First-principles data

BaMnP (space group P4/nmm, tetragonal) by HSE06 (remark: other calculations of this phase find no net moment) -> net magnetic moment 2.11 μB per formula unit
Y₂Cu₃ (space group Cmce, orthorhombic) by r2SCAN -> magnetic moment 0.00 μB per formula unit